DFT results

compound & symmetry & system & functional & remark & energy relative to the state initialized with parallel spins [meV per Co atom] \\
\hline
Ca3CoO & Pm-3m & spins 120° spiral & r2SCAN & doubtful & 50.18 \\